Computed values

1. Cs₃CoFeO₅ in R3m, #160: r²SCAN+rVV10 maximum local magnetic moment 3.21 μB, μ_0M_s 0.00 T, min(E_non-FM) − EFM -616 meV per magnetic atom
2. Os2WTe3 in P4/mmm: r²SCAN maximum local magnetic moment 0.54 μB, μ_0M_s 0.12 T, magnitude of the spin polarization at the Fermi level 23 %, min(E_non-FM) − EFM 12 meV per magnetic atom
3. LiFeTiO₄ in Cm, #8: r²SCAN+U (remark: the magnetic order is undecided) maximum local magnetic moment 3.93 μB, min(E_non-FM) − EFM -80 meV per magnetic atom
4. CsCaCeF6 in F-43m: r²SCAN+U (remark: the magnetic order is undecided) maximum local magnetic moment 0.94 μB, μ_0M_s 0.06 T, min(E_non-FM) − EFM 0.0 meV per magnetic atom
5. sodium hexafluorocobaltate(III) in P2₁/c, #14: r²SCAN+U (remark: the magnetic order is undecided) maximum local magnetic moment 3.16 μB, μ_0M_s 0.00 T, min(E_non-FM) − EFM 0.0 meV per magnetic atom
6. Li₃Cr₅Te₈ in R3̄m, #166: GGA-PBE maximum local magnetic moment 3.68 μB, μ_0M_s 0.53 T, magnitude of the spin polarization at the Fermi level 100 %, min(E_non-FM) − EFM 35 meV per magnetic atom
7. NaCrN2 in I-42d: r²SCAN+rVV10 maximum local magnetic moment 0.99 μB, μ_0M_s 0.22 T, magnitude of the spin polarization at the Fermi level 100 %, min(E_non-FM) − EFM 70 meV per magnetic atom
8. FeOCl·H₂O in P2₁, #4: GGA-PBE maximum local magnetic moment 3.25 μB, μ_0M_s 0.00 T, min(E_non-FM) − EFM -430 meV per magnetic atom
9. NbSeBr in R3m: r²SCAN+D4 (remark: the magnetic order is undecided) maximum local magnetic moment 0.45 μB, μ_0M_s 0.08 T, min(E_non-FM) − EFM 0.0 meV per magnetic atom
10. K2MgFeF6 in P4/mmm: r²SCAN maximum local magnetic moment 3.40 μB, μ_0M_s 0.00 T, min(E_non-FM) − EFM -235 meV per magnetic atom
11. ScCr2Ga in Fm-3m: HSE06+D3 maximum local magnetic moment 3.74 μB, μ_0M_s 0.00 T
12. Mn4Al3Si5 in P4mm: GGA-PBEsol (remark: the magnetic order is undecided) maximum local magnetic moment 0.37 μB, μ_0M_s 0.08 T, magnitude of the spin polarization at the Fermi level 74 %, min(E_non-FM) − EFM 2 meV per magnetic atom
13. U₃GeN₄ in P4/mmm, #123: r²SCAN (remark: the magnetic order is undecided) maximum local magnetic moment 1.10 μB, μ_0M_s 0.00 T, magnitude of the spin polarization at the Fermi level 0.0 %, min(E_non-FM) − EFM -4 meV per magnetic atom
14. Mn₂Ge₃ in P3̄m1, #164: r²SCAN maximum local magnetic moment 3.37 μB, μ_0M_s 0.00 T, magnitude of the spin polarization at the Fermi level 0.0 %, min(E_non-FM) − EFM -113.2 meV per magnetic atom
15. RuO3 in R-3c: r²SCAN (remark: the magnetic order is undecided) maximum local magnetic moment 0.58 μB, μ_0M_s 0.00 T, magnitude of the spin polarization at the Fermi level 0.0 %, min(E_non-FM) − EFM -1 meV per magnetic atom
16. BaLa₂FeO₅ in I4/mcm, #140: GGA-PBE maximum local magnetic moment 3.07 μB, μ_0M_s 0.33 T, magnitude of the spin polarization at the Fermi level 100 %, min(E_non-FM) − EFM 14.5 meV per magnetic atom